* Al2 C1 Hf1 N2 (I4/mmm): GGA-PBEsol unit-cell volume (Z = 2) 120.6 Å³